GGA-PBEsol run on Mg5S4Se (I4/mmm) finished: volume of the unit cell (20 atoms) = 358.8 Å³
r²SCAN run on La2O2Te (I4/mmm) finished: volume of the unit cell (10 atoms) = 224.4 Å³